r2SCAN + spin-orbit coupling predicts that valence-band holes in BaSrSe2O8 (No. 148) (remark: The holes are so heavy that they may hop rather than move in bands, which the calculation assumes) has a thermoelectric power at 300 K and a carrier density of 1e+18 cm⁻³ of 745 μV/K, a thermoelectric power at 300 K and a carrier density of 1e+19 cm⁻³ of 547 μV/K, a thermoelectric power at 300 K and a carrier density of 1e+20 cm⁻³ of 353 μV/K and a thermoelectric power at 300 K and a carrier density of 1e+21 cm⁻³ of 179 μV/K.

r2SCAN + spin-orbit coupling predicts that mobile electrons in RhNbSi (No. 62) (remark: The undoped crystal's own electrons and holes change the coefficient by 10 μV/K or more up to 10²¹ per cm³ at 300 K, up to 10²¹ at 600 K and up to 10²¹ at 900 K, and the second set's often at heavier doping and lower temperature too. Those values, of which some even have their sign reversed, hang on the overlap, and on giving electrons and holes the same relaxation time. HSE06 gives these bands no gap) has a thermoelectric power at 300 K and a carrier density of 1e+18 cm⁻³ of 11 μV/K, a thermoelectric power at 300 K and a carrier density of 1e+19 cm⁻³ of 11 μV/K, a thermoelectric power at 300 K and a carrier density of 1e+20 cm⁻³ of 11 μV/K and a thermoelectric power at 300 K and a carrier density of 1e+21 cm⁻³ of -4 μV/K.

r2SCAN + spin-orbit coupling predicts that electrons in C7H2Ag2O6 (C2/c) (remark: The electrons are so heavy that they may hop rather than move in bands, which the calculation assumes) has a thermoelectric power at 300 K and a carrier density of 1e+18 cm⁻³ of -773 μV/K, a thermoelectric power at 300 K and a carrier density of 1e+19 cm⁻³ of -575 μV/K, a thermoelectric power at 300 K and a carrier density of 1e+20 cm⁻³ of -376 μV/K and a thermoelectric power at 300 K and a carrier density of 1e+21 cm⁻³ of -179 μV/K.

r2SCAN + spin-orbit coupling gives valence-band holes in huntite-type thulium aluminum borate (remark: The holes are so heavy that they may hop rather than move in bands, which the calculation assumes) a thermoelectric power at 300 K and a carrier density of 1e+18 cm⁻³ of 814 μV/K, a thermoelectric power at 300 K and a carrier density of 1e+19 cm⁻³ of 616 μV/K, a thermoelectric power at 300 K and a carrier density of 1e+20 cm⁻³ of 417 μV/K and a thermoelectric power at 300 K and a carrier density of 1e+21 cm⁻³ of 217 μV/K.